{"formula": "HfRh0.733Co0.267", "sg": "Pm-3m", "case": "random mixed crystal", "xc": "r2SCAN", "site-averaged size of the atomic-sphere spin moment on rhodium [Bohr magnetons]": 0.08, "site-averaged size of the atomic-sphere spin moment on cobalt [Bohr magnetons]": 1.64}
{"formula": "Sc0.5Gd1.5O3", "sg": "Ia-3", "case": "random alloy", "xc": "r2SCAN", "site-averaged size of the atomic-sphere spin moment on gadolinium [Bohr magnetons]": 6.84}
{"formula": "Fe0.25Al0.75BO3", "sg": "R-3c", "case": "random mixed crystal", "xc": "r2SCAN+U", "site-averaged size of the atomic-sphere spin moment on iron [Bohr magnetons]": 4.04}
{"formula": "CoAlGa (Ga fraction 0.5)", "sg": "Pm-3m", "case": "random mixed crystal", "xc": "r2SCAN", "site-averaged size of the atomic-sphere spin moment on cobalt [Bohr magnetons]": 0.63}
{"formula": "Ni0.875Zn0.125TiO3", "sg": "R-3", "case": "random mixed crystal", "xc": "r2SCAN+U", "site-averaged size of the atomic-sphere spin moment on nickel [Bohr magnetons]": 1.69}